DFT results

Pb(OH)I (Pnma), I vacancy
functional: DD-RSH-CAM
transition level above valence band (+1/-1): 3.36 eV
transition level below conduction band (+1/-1): 0.87 eV

FePd5 (Cmmm, No. 65)
functional: PBEsol+DMFT
largest lasting moment of a d shell in the paramagnet: 3.043 μB
largest instantaneous moment of a d shell: 3.144 μB